First-principles data

| Crystal | Symmetry | Functional | Result |
|---|---|---|---|
| cesium bismuth sulfide (CsBi2S4) | P-1, No. 2 | r2SCAN+rVV10 | average Bader volume per Cs atom 35.5 Å3; average Bader volume per Bi atom 22.7 Å3; average Bader volume per S atom 30.7 Å3 |
| Ac2SiBr2 | P-3m1, No. 164 | r2SCAN+rVV10 | per-atom electron population of the occupied Ac(6d) states 1.8; per-atom electron population of the occupied Ac(5f) states 0.3; centroid of the occupied Ac 5f PDOS (E_VBM = 0) -2.26 eV; per-atom electron population of the occupied Si(3p) states 3.2; centroid of the occupied Si 3p PDOS (E_VBM = 0) -0.53 eV; per-atom electron population of the occupied Br(4p) states 5.3 |